orthorhombic MnAl<sub>6</sub> by r2SCAN meta-GGA => total magnetic moment per formula unit 0.00 μB
Rb<sub>2</sub>Hf<sub>2</sub>SnO<sub>7</sub> (P-1, #2) by r2SCAN meta-GGA => total magnetic moment per formula unit 0.00 μB
FrCoS<sub>2</sub> (Immm, #71) by r²SCAN+rVV10 => total magnetic moment per formula unit 0.59 μB
Ca4Zn2As2Te3 (P-3m1) by r²SCAN+rVV10 => total magnetic moment per formula unit 0.00 μB